Computed values

When ZnSe (P3m1) is calculated with vdW-DF-cx, the conventional cell volume is 374.7 Å³ and the number of formula units Z is 8.